Calculated properties

| compound | space group | case | method | result | experiment |
|---|---|---|---|---|---|
| antifluorite lithium telluride (Li2Te) | - | - | PBEsol | mean linear thermal expansion coefficient at 300 K 23.71 10⁻⁶/K; mean Grüneisen parameter at 300 K 1.165; heat capacity at constant pressure at 300 K 68.91 J/(mol K); entropy at 298.15 K 89.31 J/(mol K) | - |
| cesium bromodiiodide (CsI2Br) | R3m, rhombohedral | element: Cs | PBEsol, harmonic | ratio of the lowest phonon gap's upper edge to its lower (1 if there is no gap) by PBEsol 1.13; zero-point energy by PBEsol 11.8 meV per atom; vibrational entropy at 298 K by PBEsol 240.8 J/(mol K); harmonic heat capacity at 298 K by PBEsol 98.8 J/(mol K); mean frequency of Cs's vibrations by PBEsol 37 cm⁻¹; root-mean-square displacement of Cs along one axis at 298 K by PBEsol 0.277 Å | - |
| MgPt2Be | P4/mmm | element: Pt | a learned potential, harmonic, at constant volume, on a structure that the potential relaxed and DFT didn't | harmonic heat capacity at 298 K by a learned potential 88.4 J/(mol K) | - |
| LuRhPdGe2 | I-4m2, tetragonal | - | PBEsol, quasi-harmonic to first order, at constant pressure, with the electrons' part, if any | heat capacity at constant pressure at 300 K by PBEsol 123.5 J/(mol K) | - |
| BaSi | Cmcm | - | PBEsol, quasi-harmonic to first order, at constant pressure, with the electrons' part, if any | heat capacity at constant pressure at 300 K by PBEsol 48.4 J/(mol K) | - |
| SrZn2As2 | P-3m1 | - | PBEsol | entropy at 298.15 K 187.40 J/(mol K) | - |
| cadmium germanium nitride (CdGeN2) | R3m, rhombohedral | - | PET-OMAD-S (machine-learned potential) | lowest optical phonon at the zone centre (negative if imaginary) 80.94 cm⁻¹; mean linear thermal expansion coefficient at 300 K 6.107 10⁻⁶/K; thermal expansion coefficient across the c axis at 300 K 10.39 10⁻⁶/K; thermal expansion coefficient along the c axis at 300 K -2.461 10⁻⁶/K; mean Grüneisen parameter at 300 K 0.939; heat capacity at constant pressure at 300 K 77.88 J/(mol K) | - |
| potassium hexachlorotantalate(V) (KTaCl6) | I-4, tetragonal | - | a learned potential, harmonic, on a structure that the potential relaxed and DFT didn't | ratio of the lowest phonon gap's upper edge to its lower (1 if there is no gap) by a learned potential 1.14; zero-point energy by a learned potential 29.9 meV per atom; vibrational entropy at 298 K by a learned potential 319.2 J/(mol K) | - |
| CaCu4Sn2 | I4/mcm, tetragonal | element: Ca | a learned potential, harmonic, at constant volume, on a structure that the potential relaxed and DFT didn't | harmonic heat capacity at 298 K by a learned potential 167.3 J/(mol K) | - |
| sodium tetrafluoroborate (NaBF4) | I41/a, tetragonal | - | PBEsol, harmonic, at constant volume | harmonic heat capacity at 298 K by PBEsol 108.6 J/(mol K) | NaBF4 (Cmcm): heat capacity 120.3 J/(mol K) (298 K) |
| NaNiF3 | R3 | - | a learned potential, harmonic, at constant volume, on a structure that the potential relaxed and DFT didn't | harmonic heat capacity at 298 K by a learned potential 107.5 J/(mol K) | - |
| rock-salt sodium fluoride (NaF) | - | at 6 gigapascals | LDA | mean linear thermal expansion coefficient at 300 K 17.46 10⁻⁶/K; mean Grüneisen parameter at 300 K 1.395; heat capacity at constant pressure at 300 K 43.86 J/(mol K); entropy at 298.15 K 42.52 J/(mol K) | NaF (Fm-3m) at ambient pressure: linear thermal expansion coefficient 36 10⁻⁶/K (293 K), Grüneisen parameter 1.57 (expansion), heat capacity 46.8 J/(mol K) (298 K), standard entropy 51.21 J/(mol K) (298 K) |